r2SCAN run on Nb12Ga3Ge [No. 47] finished: EFG tensor eigenvalue V_zz for Ge = -0.38 ×10²¹ V/m², asymmetry parameter η of the Ge EFG tensor = 0.45, magnitude of the Ge quadrupole coupling constant = 1.80 MHz, max. NQR freq. (Ge) = 0.294 MHz
r2SCAN run on Ge2Te3 [No. 12] finished: net magnetic moment μ = 0.00 μB per atom
r2SCAN run on Mo2Co5Rh [No. 38] finished: mean atomic volume = 12.0 Å³ per atom
r2SCAN run on Sr3Pt7Cu2 [No. 166] finished: interband contribution to ε_2 at 0.5 eV = 43, interband contribution to ε_2 at 0.75 eV = 29, interband contribution to ε_2 at 1 eV = 26, interband contribution to ε_2 at 1.25 eV = 32, interband contribution to ε_2 at 1.5 eV = 41, interband contribution to ε_2 at 2 eV = 23